Computed values

We ran rVV10 on Cu2Ga2S5 (P-3m1, no. 164) and found that its unit cell volume (Z = 1) is 172.8 Å³.
We ran r2SCAN on Pt4Mg3In5 (P-43m, no. 215) and found that its unit cell volume is 255.3 Å³ and its number of formula units Z is 1.
We ran r2SCAN on RaTcO3 (P63/mmc) and found that its unit cell volume is 289.8 Å³, its number of atoms in the cell is 20 and its volume per atom is 14.49 Å³.
We ran r2SCAN on Dy2Fe3Ni (R-3m, no. 166) and found that its unit cell volume (hexagonal axes) is 290.9 Å³, its number of formula units Z is 3 and its volume per atom is 16.16 Å³.